First-principles data

GeAs2Se4 (R-3m), electrons / HSE06+SOC / Seebeck coefficient S at T = 600 K and doping concentration 1e+18 cm⁻³: -518 μV K⁻¹ / Seebeck coefficient S at T = 600 K and doping concentration 1e+19 cm⁻³: -330 μV K⁻¹ / Seebeck coefficient S at T = 600 K and doping concentration 1e+20 cm⁻³: -172 μV K⁻¹ / Seebeck coefficient S at T = 600 K and doping concentration 1e+21 cm⁻³: -100 μV K⁻¹
Br5 Sn2 Tl1 (I4/mcm, No. 140), conduction-band electrons / r2SCAN+SOC / Seebeck coefficient S at T = 600 K and doping concentration 1e+18 cm⁻³: -568 μV K⁻¹ / Seebeck coefficient S at T = 600 K and doping concentration 1e+19 cm⁻³: -370 μV K⁻¹ / Seebeck coefficient S at T = 600 K and doping concentration 1e+20 cm⁻³: -180 μV K⁻¹ / Seebeck coefficient S at T = 600 K and doping concentration 1e+21 cm⁻³: -72 μV K⁻¹
Cu1 La2 S5 Sb1 (Ima2, No. 46), conduction-band electrons / r2SCAN+SOC / Seebeck coefficient S at T = 600 K and doping concentration 1e+18 cm⁻³: -672 μV K⁻¹ / Seebeck coefficient S at T = 600 K and doping concentration 1e+19 cm⁻³: -474 μV K⁻¹ / Seebeck coefficient S at T = 600 K and doping concentration 1e+20 cm⁻³: -277 μV K⁻¹ / Seebeck coefficient S at T = 600 K and doping concentration 1e+21 cm⁻³: -88 μV K⁻¹
C12H24CaCl2N6O7 (C2), electrons / HSE06+SOC / Seebeck coefficient S at T = 600 K and doping concentration 1e+18 cm⁻³: -769 μV K⁻¹ / Seebeck coefficient S at T = 600 K and doping concentration 1e+19 cm⁻³: -570 μV K⁻¹ / Seebeck coefficient S at T = 600 K and doping concentration 1e+20 cm⁻³: -372 μV K⁻¹ / Seebeck coefficient S at T = 600 K and doping concentration 1e+21 cm⁻³: -173 μV K⁻¹
Ag1 Se2 Tb1 (I41md, No. 109), conduction-band electrons / r2SCAN+SOC (remark: The undoped crystal's own electrons and holes change the coefficient by 10 μV/K or more up to 10¹⁸ per cm³ at 900 K, and the second set's often at heavier doping and lower temperature too. Those values hang on the gap, and on giving electrons and holes the same relaxation time. r2SCAN usually makes a gap too narrow. In the DFT code and without spin-orbit coupling, HSE06 gives these bands a gap of 1.43 eV) / Seebeck coefficient S at T = 600 K and doping concentration 1e+18 cm⁻³: -402 μV K⁻¹ / Seebeck coefficient S at T = 600 K and doping concentration 1e+19 cm⁻³: -215 μV K⁻¹ / Seebeck coefficient S at T = 600 K and doping concentration 1e+20 cm⁻³: -110 μV K⁻¹ / Seebeck coefficient S at T = 600 K and doping concentration 1e+21 cm⁻³: -102 μV K⁻¹
ordered In0.5Al0.5N (Pmc21, No. 26), hole-type charge carriers / r2SCAN+SOC / Seebeck coefficient S at T = 600 K and doping concentration 1e+18 cm⁻³: 665 μV K⁻¹ / Seebeck coefficient S at T = 600 K and doping concentration 1e+19 cm⁻³: 467 μV K⁻¹ / Seebeck coefficient S at T = 600 K and doping concentration 1e+20 cm⁻³: 274 μV K⁻¹ / Seebeck coefficient S at T = 600 K and doping concentration 1e+21 cm⁻³: 120 μV K⁻¹
Li5 O5 Sb1 (C2/m, No. 12), hole-type charge carriers / HSE06+SOC / Seebeck coefficient S at T = 600 K and doping concentration 1e+18 cm⁻³: 794 μV K⁻¹ / Seebeck coefficient S at T = 600 K and doping concentration 1e+19 cm⁻³: 596 μV K⁻¹ / Seebeck coefficient S at T = 600 K and doping concentration 1e+20 cm⁻³: 400 μV K⁻¹ / Seebeck coefficient S at T = 600 K and doping concentration 1e+21 cm⁻³: 218 μV K⁻¹
half-Heusler YPtSb, conduction-band electrons / HSE06+SOC / Seebeck coefficient S at T = 600 K and doping concentration 1e+18 cm⁻³: -631 μV K⁻¹ / Seebeck coefficient S at T = 600 K and doping concentration 1e+19 cm⁻³: -475 μV K⁻¹ / Seebeck coefficient S at T = 600 K and doping concentration 1e+20 cm⁻³: -290 μV K⁻¹ / Seebeck coefficient S at T = 600 K and doping concentration 1e+21 cm⁻³: -121 μV K⁻¹
Ag2 O11 Ta4 (R-3c, No. 167), hole-type charge carriers / HSE06+SOC / Seebeck coefficient S at T = 600 K and doping concentration 1e+18 cm⁻³: 792 μV K⁻¹ / Seebeck coefficient S at T = 600 K and doping concentration 1e+19 cm⁻³: 594 μV K⁻¹ / Seebeck coefficient S at T = 600 K and doping concentration 1e+20 cm⁻³: 396 μV K⁻¹ / Seebeck coefficient S at T = 600 K and doping concentration 1e+21 cm⁻³: 200 μV K⁻¹
Cu2HgSnTe2Se2 (C2), holes / r2SCAN+SOC (remark: The undoped crystal's own electrons and holes change the coefficient by 10 μV/K or more up to 10¹⁹ per cm³ at 300 K, up to 10²⁰ at 600 K and up to 10²⁰ at 900 K, and the second set's often at heavier doping and lower temperature too. Those values, of which some even have their sign reversed, hang on the overlap, and on giving electrons and holes the same relaxation time. r2SCAN can close a real gap. HSE06 gives these bands a gap of 0.27 eV) / Seebeck coefficient S at T = 600 K and doping concentration 1e+18 cm⁻³: -67 μV K⁻¹ / Seebeck coefficient S at T = 600 K and doping concentration 1e+19 cm⁻³: -47 μV K⁻¹ / Seebeck coefficient S at T = 600 K and doping concentration 1e+20 cm⁻³: 114 μV K⁻¹ / Seebeck coefficient S at T = 600 K and doping concentration 1e+21 cm⁻³: 92 μV K⁻¹
half-Heusler HoPdBi, conduction-band electrons / hybrid DFT (HSE06) / Seebeck coefficient S at T = 600 K and doping concentration 1e+18 cm⁻³: 12 μV K⁻¹ / Seebeck coefficient S at T = 600 K and doping concentration 1e+19 cm⁻³: -249 μV K⁻¹ / Seebeck coefficient S at T = 600 K and doping concentration 1e+20 cm⁻³: -245 μV K⁻¹ / Seebeck coefficient S at T = 600 K and doping concentration 1e+21 cm⁻³: -89 μV K⁻¹
ordered BaSe0.2S0.8 (Immm, No. 71), hole-type charge carriers / HSE06+SOC / Seebeck coefficient S at T = 600 K and doping concentration 1e+18 cm⁻³: 700 μV K⁻¹ / Seebeck coefficient S at T = 600 K and doping concentration 1e+19 cm⁻³: 502 μV K⁻¹ / Seebeck coefficient S at T = 600 K and doping concentration 1e+20 cm⁻³: 307 μV K⁻¹ / Seebeck coefficient S at T = 600 K and doping concentration 1e+21 cm⁻³: 128 μV K⁻¹